Simulation summary

Fe2 K2 O5 Rb4 (Cm)
functional: PBEsol+DMFT
largest paramagnetic-state d-shell local moment at long times: 3.771 μB
instantaneous d-shell moment (maximum over sites): 3.834 μB

MoNi3 on silicon(111)
functional: r2SCAN with HSE06 band edges
remark: this method failed its lab check
φ_Bn: 0.54 eV
φ_Bp: 0.58 eV

As1 Au1 F7 (Imma)
functional: r2SCAN
abs(m_spin) on Au (SOC): 0.44 μB
total spin moment M_spin with spin–orbit coupling (SOC): 0.09 μB per formula unit

Sr3LaMo3O12 (P-1)
functional: r2SCAN+U
maximum local magnetic moment: 1.56 μB
energy by which FM order is favored over the best competing order: -24 meV per magnetic atom

Mn2CuAl (P4/mmm)
functional: r2SCAN
density: 6.07 g/cm³
E_compound − E_competing phases: 87 meV atom⁻¹
atomisation energy per atom: 3.62 eV/atom
DOS at E_F: 0.56 per eV per atom

amorphous Si54Mg29La11K6 oxide
functional: r2SCAN+rVV10
remark: a learned potential made the glass
density: 3.11 g/cm³

(20-1)-oriented Cu1 La4 O7 surface (C2/m), O-terminated, with La beneath
functional: r2SCAN
filled surface-state level above E_v: 0.14 eV
tensile surface stress τ averaged over in-plane directions: 2.6 N/m

Br3 Cl3 Cs1 Nb1 (R3m)
functional: r2SCAN+rVV10
effective mass of electrons: 2.10 m_0

As1 In1 Se3 (C2/m)
functional: r2SCAN+rVV10
Pugh ratio (K/G): 2.92
longitudinal acoustic velocity: 2.46 km s⁻¹
shear sound velocity: 1.20 km s⁻¹
average acoustic velocity: 1.34 km s⁻¹
Debye temperature: 130 K
κ_min: 0.28 W/(m K)

PbTi3O7(001)/zinc selenide (111)A
functional: r2SCAN+rVV10 with HSE06 band edges
VBO (film relative to the substrate): -1.45 eV
CBO (film relative to the substrate): -0.51 eV

Ba3Ca2Si2N6 (C2/c)
functional: r2SCAN
5p orbital population per Ba atom (occupied states): 5.9
DOS-weighted average of E − E_VBM over occupied Ba 5p states: -12.28 eV
3p orbital population per Si atom (occupied states): 1.2
DOS-weighted average of E − E_VBM over occupied Si 3p states: -3.60 eV
2p orbital population per N atom (occupied states): 4.7
DOS-weighted average of E − E_VBM over occupied N 2p states: -1.89 eV

Au1 Cu4 Dy1 (F-43m)
functional: r2SCAN
shear modulus G: 44.9 GPa
elastic modulus: 121 GPa
Poisson's ratio (μ): 0.35
density: 11.6 g/cm³
bulk modulus −V(∂P/∂V): 134 GPa
A_U: 0.02